Formula; Space group; Functional; Remark; Result
SrLi2Ag; Cmcm, #63; HSE; -; "unit-cell volume 429.2 Å³; number of formula units Z 4"
Ni2In5Au3Ag2; Imm2, #44; r²SCAN; -; unit-cell volume (24 atoms) 438.7 Å³
HgSn7Se14; R-3, #148; r²SCAN+rVV10; -; "unit cell volume (hexagonal axes) 1769 Å³; number of formula units Z 3"
CaMg2AsP; P3m1, #156; r²SCAN+rVV10; -; "conventional cell volume (Z = 1) 111.1 Å³; volume per atom 22.21 Å³"
NiMn2S3; P6_322, #182; r²SCAN+rVV10; -; volume of the conventional unit cell (Z = 2) 192.4 Å³
CaZnO2; R-3m; rigid-ion Morse (force field); doubtful: it relaxed to a cell whose proportions differ from the given one's by over 8%; "conventional cell volume (hexagonal axes, Z = 3) 199.5 Å³; volume per atom 16.63 Å³"
VSeNbO6; Ima2, #46; PBE+U; -; "cell volume 520.2 Å³; number of atoms in the cell 36; volume per atom 14.45 Å³"
K2HF; R-3m; SevenNet-0 (machine-learned potential); -; "cell volume V (hexagonal axes) 254.1 Å³; number of atoms in the cell 12"
B5NAs2Sb2; R3m, #160; MACE-MPA-0 (machine-learned potential); -; unit cell volume (hexagonal axes, 30 atoms) 435.9 Å³
Cs2FeAuCl6; I4/mmm, #139; r²SCAN+U+rVV10; -; "volume of the conventional unit cell 541.2 Å³; number of atoms in the cell 20"
ZrTa2Ga9; C2/m, #12; GGA-PBE; -; "cell volume 399.2 Å³; number of formula units Z 2"
ordered W0.25Mo0.75Te2; Imm2, #44; rev-vdW-DF2; -; "unit cell volume 609.1 Å³; number of atoms in the cell 24; volume per atom 25.38 Å³"
ZrTc4Ge2; P42/mnm; r²SCAN; -; "unit cell volume 220.8 Å³; number of atoms in the cell 14; volume per atom 15.77 Å³"
boron oxide; R-3c, #167; r²SCAN+rVV10; -; unit cell volume (hexagonal axes, 30 atoms) 289.5 Å³
Ba3SrNb2O9; P63/m; HSE; -; "volume of the conventional unit cell 494.1 Å³; number of formula units Z 2; volume per atom 16.47 Å³"
GaAlInN3; P3m1, #156; PET-OMat-S+D3(BJ) (machine-learned potential); -; "unit-cell volume 60.79 Å³; number of atoms in the cell 6; volume per atom 10.13 Å³"
Zr3TiP2Te4; Pm, #6; rev-vdW-DF2; -; "cell volume 246.3 Å³; number of formula units Z 1; volume per atom 24.63 Å³"
COTe; R3m; r²SCAN+D3(BJ); -; unit-cell volume (hexagonal axes, Z = 3) 247.2 Å³
Pd5P; C2/m, #12; r²SCAN; -; "cell volume 355.5 Å³; number of formula units Z 4; volume per atom 14.81 Å³"
VAu5As; P4/mmm, #123; GGA-PBEsol; not the ground state; "volume of the conventional unit cell (7 atoms) 125.4 Å³; volume per atom 17.92 Å³"
TlBO3; R-3c, #167; r²SCAN; -; "unit cell volume (hexagonal axes, Z = 6) 346.8 Å³; volume per atom 11.56 Å³"
AlGeO3; C2/m; HSE; -; "conventional cell volume 211.4 Å³; number of formula units Z 4"
TaNbVW; F-43m, #216; r²SCAN+SOC; -; "cell volume V 261.3 Å³; number of atoms in the cell 16"
ordered Hf0.5Zr0.5S1.5Se0.5; Pm, #6; vdW-DF2; -; "conventional cell volume 153.7 Å³; number of atoms in the cell 6"